DFT results

Task: estimate the DFT (r2SCAN) result for tetragonal Nb14MoIn (P4/mmm).
Answer: electrons per atom (filled shells, Nb 4d) 4.2, band centre from the Fermi level (filled shells, Nb 4d) -1.79 eV, electrons per atom (filled shells, Mo 4d) 5.2, band centre from the Fermi level (filled shells, Mo 4d) -2.04 eV, electrons per atom (filled shells, In 5s) 1.0 and band centre from the Fermi level (filled shells, In 5s) -6.75 eV

Task: estimate the r2SCAN+U result for monoclinic Li2Cu2IrO6 (C2/m).
Answer: sizes of spin moments (with spin-orbit coupling, Cu) 0.65 μB and sizes of spin moments (with spin-orbit coupling, Ir) 0.99 μB

Task: estimate the DFT (r2SCAN) result for orthorhombic BaPd5Au7 (Imm2).
Answer: field gradient Vzz (Ba) 1.49 ×10²¹ V/m², quadrupole coupling size (Ba) 8.50 MHz and highest NQR line (Ba) 4.28 MHz

Task: estimate the DFT-PBEsol result for rhombohedral Co2In2SnSb (R3m).
Answer: lowest optical phonon at the zone centre (negative if imaginary) 78.92 cm⁻¹